1. FeAlF5 (#71): PET-OMat-S (machine-learned potential) volume of the conventional unit cell (14 atoms) 172.6 Å³
2. LaAu2GaSn (#129): PBEsol volume of the unit cell (Z = 2) 219.7 Å³, volume per atom 21.97 Å³
3. MoZrW2C4 (P2/m): PBEsol unit-cell volume (Z = 1) 85.74 Å³
4. TiSe2Br2 (C2/m): r²SCAN+D3(BJ) volume of the unit cell (20 atoms) 507.2 Å³
5. Ca3Pd9B2Bi (#164): r2SCAN cell volume (15 atoms) 273.6 Å³
6. Li3Au8 (#12): SevenNet-0 (machine-learned potential) cell volume V 373.8 Å³, number of atoms in the cell 22, volume per atom 16.99 Å³
7. V4AlSn (#97): MS1 unit-cell volume (12 atoms) 187.2 Å³
8. Ga2GeS (#122): r2SCAN unit cell volume (16 atoms) 353.1 Å³
9. Cs2CaYbSb2 (#115): r²SCAN+rVV10 unit cell volume 252.8 Å³, number of formula units Z 1
10. Ca6SnO8 (#225): r²SCAN+rVV10 cell volume V (Z = 4) 853.8 Å³, volume per atom 14.23 Å³
11. Cs4Ag2VPS8 (#5): HSE06 volume of the unit cell 1041 Å³, number of formula units Z 2
12. CuCoAl2 (#123): PBEsol unit cell volume 48.54 Å³, number of atoms in the cell 4